[r2SCAN + SOC] Ba4Zr3O10 (space group I4/mmm), hole-type charge carriers: highest power factor over relaxation time (300 K) = 19 ×10¹⁰ W/(m K² s), highest power factor over relaxation time (600 K) = 30 ×10¹⁰ W/(m K² s), highest power factor over relaxation time (900 K) = 37 ×10¹⁰ W/(m K² s)